Computed values

Formula & Space group & Theory & Magnetic moment [μB per formula unit] \\
\hline
monoclinic Ti$_3$Ta$_2$C$_4$ & C2/m, #12 & r²SCAN & 0.00 \\